Crystal, Space group, Theory, Width of the spectral range with hyperbolic behavior [eV], CIELAB chroma, CIE L*, a* (CIE 1976 L*a*b*), CIE b*, Minimum plasma frequency over polarization directions [eV]
Nb₅SiB₂, "I4/mcm, no. 140", r2SCAN, 0.00, 3, 77, -1, 3, 2.96